Calculated properties

Task: estimate the r2SCAN+D3(BJ)-ATM result for the (110) surface of Nb5Mo3 in P4/mmm (11.3 Å film) (remark: doubtful: it includes the strain energy of another functional's geometry).
Answer: γ_surf 2.87 J m⁻²

Task: estimate the r2SCAN+rVV10 result for a (111) slab of MnP-type palladium monogermanide in Pnma, No. 62.
Answer: γ_surf 1.38 J m⁻²

Q: What does BEEF-vdW give for a (110) slab of rock-salt scandium monoselenide in Fm-3m, No. 225 (3.8 Å thick layer) (remark: doubtful: it includes the strain energy of another functional's geometry)?
A: The γ_surf is 0.76 J m⁻².

Task: estimate the r2SCAN result for a (11-1) slab of Ga2O9Y4 in P2_1/c, No. 14.
Answer: γ_surf 1.24 J m⁻²

Task: estimate the r2SCAN+rVV10 result for the (001) surface of NbS2F2 in P-1 (ending in S over SF2).
Answer: γ_surf 0.14 J m⁻²

Task: estimate the r2SCAN result for the (10-10) surface of GaAl2C in P63/mmc (ending in Ga (out of GaAl2) over 2 Al (out of GaAl2) and 2 C).
Answer: γ_surf 1.07 J m⁻²

Q: What does r2SCAN+rVV10 give for a (010) slab of Ba2BiInSe5 in Cmc2_1, No. 36?
A: The γ_surf is 0.55 J m⁻².

Task: estimate the r2SCAN result for a (0001) slab of B4Cd2Zr3 in R-3m, No. 166.
Answer: γ_surf 0.97 J m⁻²

Q: What does r2SCAN give for the (10-10) surface of ZrSbH in P-6m2?
A: The γ_surf is 1.43 J m⁻².

Q: What does PBEsol give for a (010) slab of ordered Ga0.5Al0.5As0.5Sb0.5 in Pmm2, No. 25 (14.6 Å thick layer)?
A: The γ_surf is 0.64 J m⁻².

Task: estimate the r2SCAN result for the (10-10) surface of MgZnSi2O6 in R3.
Answer: γ_surf 1.10 J m⁻²

Q: What does HISS give for a (10-10) slab of Au2PdZn3Zr3 in P-62m, No. 189 (19.3 Å thick layer) (remark: doubtful: it includes the strain energy of another functional's geometry)?
A: The γ_surf is 2.04 J m⁻².